B6P in R-3m, No. 166; r2SCAN+D4; unit cell dimension a 5.965 Å; lattice parameter c 11.793 Å [measured: a = 5.984, c = 11.85 Å (rhombohedral)]